Computed values

PET-OMat-S (machine-learned potential) run on Al3GaN4 [P-43m] finished: unit cell volume = 87.39 Å³, number of formula units Z = 1